Simulation summary

lithium bismuthate (C2/m); the study of doping limits (r2SCAN, against HSE06's band edges); p-type dopability limit above the valence band edge: 1.89 eV; n-type doping limit (E_CBM − EF): -1.07 eV